Computed values

compound & symmetry & system & functional & result & experiment \\
\hline
BaCO$_{3}$ & C2/c, no. 15 & - & r2SCAN & S$_{vib}$(50 K) 14.5 J/(mol K); S$_{vib}$(100 K) 42.5 J/(mol K); S$_{vib}$(200 K) 85.5 J/(mol K); S$_{vib}$(298 K) 116.5 J/(mol K); S$_{vib}$(600 K) 182.0 J/(mol K); S$_{vib}$(1000 K) 239.0 J/(mol K) & BaCO3 (Pnma): standard entropy = 112.1 J/(mol K) (298 K) \\
ZrPdGa & Pnma, no. 62 & - & r2SCAN & formation energy relative to the convex hull 91 meV atom⁻¹; energy of cohesion 4.93 eV per atom; DOS at E$_{F}$ 0.40 per eV per atom; band-structure Sommerfeld coefficient γ$_{band}$ 2.82 mJ/(mol K²); ρ 8.42 g cm⁻³ & - \\
La$_{2}$Y$_{3}$Ru$_{2}$ & C2/m, no. 12 & - & r2SCAN & formation energy relative to the convex hull 25 meV atom⁻¹; energy of cohesion 4.97 eV per atom; DOS at E$_{F}$ 0.73 per eV per atom; band-structure Sommerfeld coefficient γ$_{band}$ 12.04 mJ/(mol K²); ρ 6.31 g cm⁻³ & - \\
Sr$_{3}$Pd$_{8}$In & R3m, no. 160 & - & r2SCAN & formation energy relative to the convex hull 43 meV atom⁻¹; energy of cohesion 3.98 eV per atom; DOS at E$_{F}$ 0.38 per eV per atom; band-structure Sommerfeld coefficient γ$_{band}$ 10.7 mJ/(mol K²); ρ 8.71 g cm⁻³ & - \\
Ta$_{2}$NbAsP$_{2}$ & Amm2, no. 38 & under uniaxial strain of -3% in the [001] direction & PBEsol+DMFT & Sommerfeld coefficient γ 2.256 mJ/(mol K²) & - \\
Ce$_{2}$MnN$_{3}$ & Immm, no. 71 & - & r2SCAN & formation energy relative to the convex hull 0.0 meV atom⁻¹; energy of cohesion 5.74 eV per atom; DOS at E$_{F}$ 0.70 per eV per atom; band-structure Sommerfeld coefficient γ$_{band}$ 9.84 mJ/(mol K²); ρ 7.60 g cm⁻³ & - \\
Hf3MnN & Cmcm & - & PBEsol+DMFT & Sommerfeld coefficient γ 11.525 mJ/(mol K²) & - \\
PbRu$_{2}$O$_{6}$ & P-31m, no. 162 & (11-20) face, t$_{film}$ = 10.5 Å & PBEsol+DMFT & Sommerfeld coefficient γ 15.561 mJ/(mol K²) & - \\
SrFeSbO$_{5}$ & C2/c, no. 15 & - & harmonic phonons in HSE06 (as a correction to r²SCAN's, with PBEsol+U's Born charges) & vibrational entropy at 298 K (HSE06) 160.0 J/(mol K); C$_{V}$ (298 K, harmonic, HSE06) 152.0 J/(mol K); ω$_{upper}$/ω$_{lower}$ of the lowest phonon gap (HSE06, 1 if none) 1.09; HSE06 hybrid-functional frequency of the top Gamma-point mode excluding the LO shift 828 cm-1; largest imaginary phonon frequency (HSE06, given as negative, 0 if none) 0 cm-1; minimum Γ-point optical mode frequency with the HSE06 hybrid functional (imaginary modes negative) 67 cm-1 & - \\
CuMnOsO$_{6}$ & P-31c, no. 163 & - & r²SCAN+U & formation energy relative to the convex hull 70 meV atom⁻¹; DOS at E$_{F}$ 0.35 per eV per atom; band-structure Sommerfeld coefficient γ$_{band}$ 7.38 mJ/(mol K²); ρ 7.33 g cm⁻³; formation energy per atom including spin-orbit coupling -1.267 eV per atom & - \\
Zr$_{4}$MnPd$_{3}$ & P4/mmm, no. 123 & - & r2SCAN & formation energy relative to the convex hull 85 meV atom⁻¹; energy of cohesion 5.25 eV per atom; DOS at E$_{F}$ 0.82 per eV per atom; band-structure Sommerfeld coefficient γ$_{band}$ 15.44 mJ/(mol K²); ρ 8.27 g cm⁻³ & - \\
Sr$_{2}$Pd$_{3}$Si & R-3m, no. 166 & - & r2SCAN & formation energy relative to the convex hull 57 meV atom⁻¹; energy of cohesion 4.11 eV per atom; DOS at E$_{F}$ 0.41 per eV per atom; band-structure Sommerfeld coefficient γ$_{band}$ 5.82 mJ/(mol K²); ρ 7.29 g cm⁻³ & - \\